Computed values

According to r2SCAN, hexagonal Al3 Co1 Ge2 Sc3 in P-62m (+1% biaxial strain in the (10-10) plane) has a softest optical mode frequency at q = 0 (negative if unstable) of 170.2 1/cm. At the MACE-MPA-0 (machine-learned potential) level, tetragonal Ga3 Ru2 in I4/mmm (+1.5% uniaxial strain along [100], other dimensions held) shows a softest optical mode frequency at q = 0 (negative if unstable) of 92.33 1/cm. At the HSE06+SOC level, hexagonal chromium disilicide shows an undoped electrical conductivity over relaxation time at 900 K of 0.0036 ×10¹⁸ per Ω m s. At the HSEsol level, C-type yttrium(III) oxide shows a Debye temperature T$_{D}$ of 501 K. Measurements on Y2O3 (Ia-3) find a Debye temperature of 451 K. At the MACE-MPA-0 (machine-learned potential) level, tetragonal Ag1 Ga1 Y2 in P4/mmm shows a softest optical mode frequency at q = 0 (negative if unstable) of 87.17 1/cm. According to r2SCAN, the (101) surface of CaPdIn in Pnma has an adsorption energy of the undissociated H$_{2}$S molecule with the r²SCAN meta-GGA of -0.65 eV. At the r2SCAN level, monoclinic As4 Fe2 Hf3 Pd2 in Pm shows a resistivity × MFP, worst axis of 184 ×10⁻¹⁶ Ω m² and a spin polarization P of the electric current of -27 %. At the r2SCAN+rVV10 level, tetragonal As1 N1 Sr2 Zn1 in P4/mmm shows a total magnetic moment per atom of 0.00 Bohr magnetons per atom. According to LDA, triclinic H2 In2 S1 Se1 in P1 (1 + 1 superlattice) has a hole effective mass (harmonic mean over directions) of 1.928 mₑ. At the r2SCAN+U+rVV10 level, trigonal Co1 O6 Pd2 in P-31m shows a number of electrons in occupied 3d states per Co atom of 6.9, a mean energy of the filled cobalt 3d states measured from the valence band edge of -3.54 eV, a number of electrons in occupied 4d states per Pd atom of 7.8, a mean energy of the filled palladium 4d states measured from the valence band edge of -3.59 eV, a number of electrons in occupied 2p states per O atom of 4.7 and a mean energy of the filled oxygen 2p states measured from the valence band edge of -3.20 eV. According to r2SCAN+rVV10, monoclinic S1 Se1 Te1 Zr1 in P2$_{1}$/m has a vibrational Helmholtz energy A$_{vib}$ at 50 K of 30 meV per atom, a vibrational Helmholtz energy A$_{vib}$ at 100 K of 26 meV per atom, a vibrational Helmholtz energy A$_{vib}$ at 200 K of 6 meV per atom, a vibrational Helmholtz energy A$_{vib}$ at 298 K of -25 meV per atom, a vibrational Helmholtz energy A$_{vib}$ at 600 K of -164 meV per atom and a vibrational Helmholtz energy A$_{vib}$ at 1000 K of -406 meV per atom. According to PBEsol, hexagonal In5 S1 Sb3 in P6$_{3}$/mcm (on the lattice of Sc5Sb3S) has a computed electronic band gap of 0.00 eV. According to r2SCAN, MgNi4Al3 in P4/mmm has a wavelength of the reflectance dip of 580 nm and a reflectance at the dip of 39 %. At the r2SCAN+rVV10 with HSE06 band edges level, Cr at the Mg position (Cr$_{Mg}$) in orthorhombic Cd2 Mg1 S1 Se2 in Cmc2$_{1}$ shows a ZPL of the conduction-band-to-defect transition (initial charge state +1) of 1.26 eV, a relaxation energy for electron capture in charge state +1 of 0.35 eV, an average phonon energy ⟨ħω⟩ for electron trapping at a defect of charge +1 of 27 meV, a lower bound on the HR factor for electron capture at charge +1 of 12.8, a classical barrier for electron capture by multiphonon emission at a center of charge +1 of 0.61 eV and a PL band maximum ħω_max for radiative capture of a CBM electron in charge state +1 of 0.92 eV. At the r2SCAN+rVV10 level, Nb2NiTe6 in C2/m shows a DOS at E$_{F}$ of 0.27 per eV per atom. According to r2SCAN+rVV10, a chalcopyrite In$_{0.5}$Ga$_{0.5}$Sb(101) slab (terminated by half a plane of Sb, with In beneath, from the bulk band edges) has an E$_{vac}$ − E$_{VBM}$ of 4.51 eV. According to r2SCAN, full-Heusler Fe$_{2}$VGa has an absorptive part of the interband relative permittivity at 3 eV of 21 and an absorptive part of the interband relative permittivity at 5 eV of 8.3. According to r2SCAN+rVV10, GaAlP2 in P-4m2 has a shear modulus μ of 54 GPa and an E of 135 GPa. According to r2SCAN, tetragonal B1 Co2 Ge1 La1 in I4mm has a cell length a of 3.725 Å, a unit-cell parameter c of 11.00 Å, a ρ$_{calc}$ of 7.400 g/cm^3 and a mean nearest-neighbour distance of 2.272 Å. According to r2SCAN, rhombohedral Fe3 Ir1 Zr2 in R-3m has a mean Bader basin volume V$_{Bader}$ of Zr of 14.2 Å^3, a mean Bader basin volume V$_{Bader}$ of Fe of 14.0 Å^3 and a mean Bader basin volume V$_{Bader}$ of Ir of 22.7 Å^3. At the HSE06 level, a monoclinic Ag2 O7 P2 Pd1(110) slab in C2/c (terminated by O (out of 3 O), with O, AgP, O, 2 O (out of 3 O) and P beneath, from the bulk band edges) shows an E$_{vac}$ − E$_{VBM}$ of 8.34 eV. At the MACE-MPA-0 (machine-learned potential) level, Fe6PtPd in Cm shows an incompressibility of 152 GPa. According to r2SCAN, cubic Ga1 Hf1 Ni1 Pt1 in F-43m has a reflectance at 450 nm of 43 %, a reflectance at 550 nm of 45 %, a reflectance at 633 nm of 40 % and a reflectance at 650 nm of 39 %. At the HSE06 level, monoclinic Fe1 Nb1 Rb1 Te3 in P2$_{1}$/m shows a computed electronic band gap of 0.32 eV. At the r2SCAN level, orthorhombic ordered LiMg$_{0.5}$Hg$_{0.5}$F$_{4}$ in Cmmm shows an EFG V$_{zz}$ (Li) of 0.076 ×10²¹ V/m², a magnitude of the Li quadrupole coupling constant of 0.074 MHz, a position of the highest-frequency peak in the lithium NQR spectrum of 0.038 MHz, an EFG V$_{zz}$ (Mg) of -2.59 ×10²¹ V/m² and an asymmetry parameter η of the Mg EFG tensor of 0.42. At the r2SCAN+rVV10 level, monoclinic Nd1 P2 S7 Tl1 in P2$_{1}$/c shows an elastic constant C$_{11}$ of 44.0 GPa, an elastic constant C$_{12}$ of 18.3 GPa, an elastic constant C$_{13}$ of 18.1 GPa, an elastic constant C$_{22}$ of 45.1 GPa, an elastic constant C$_{23}$ of 20.6 GPa and an elastic constant C$_{33}$ of 69.3 GPa. According to r2SCAN, Ca8AuGa2 in C2/m has an absorptive part of the interband relative permittivity at 0.5 eV of 48, an absorptive part of the interband relative permittivity at 0.75 eV of 44, an absorptive part of the interband relative permittivity at 1 eV of 35, an absorptive part of the interband relative permittivity at 1.25 eV of 26, an absorptive part of the interband relative permittivity at 1.5 eV of 21 and an absorptive part of the interband relative permittivity at 2 eV of 11. According to r2SCAN+U, TlUWO6 in Imma has a number of electrons in occupied 5f states per U atom of 2.5, a mean energy of the filled uranium 5f states measured from the valence band edge of -1.52 eV, a number of electrons in occupied 5d states per W atom of 2.9, a mean energy of the filled tungsten 5d states measured from the valence band edge of -5.08 eV, a number of electrons in occupied 2p states per O atom of 4.7 and a mean energy of the filled oxygen 2p states measured from the valence band edge of -3.10 eV. At the r2SCAN level, triclinic Ga1 Se2 in P1 (+0.8% uniaxial strain along [100]) shows a hole effective mass (harmonic mean over directions) of 1.470 mₑ, an E(ε) − E(0) of 0.373 meV per atom and a tension-positive uniaxial stress of 0.602 GPa. At the r2SCAN level, tetragonal In3 Mo1 Pd12 in P4/mmm shows a resistivity × MFP, worst axis of 52.7 ×10⁻¹⁶ Ω m² and a spin polarization P of the electric current of 1 %. At the r2SCAN+SOC level, p-type carriers in cubic Ca1 H4 Mg1 Ni1 in P2$_{1}$3 shows a Seebeck coefficient α for a doping density of 1e+18/cm³ at 600 K of 807 μV K⁻¹, a Seebeck coefficient α for a doping density of 1e+19/cm³ at 600 K of 608 μV K⁻¹, a Seebeck coefficient α for a doping density of 1e+20/cm³ at 600 K of 410 μV K⁻¹ and a Seebeck coefficient α for a doping density of 1e+21/cm³ at 600 K of 212 μV K⁻¹. At the r2SCAN level, Hf18Si19 in P-4m2 shows a shear modulus μ of 97 GPa and an E of 241 GPa.